Computed values

Compound; Space group; Functional; Volumetric mass density [g cm⁻³]; Signed distance to the hull of all other phases (positive above) [meV atom⁻¹]; Cohesion energy [eV per atom]; Electronic density of states at the Fermi level N(E_F) [per eV per atom]
Ta2Cu2Se5; Cmcm; r2SCAN+rVV10; 8.11; 145; 4.85; 0.47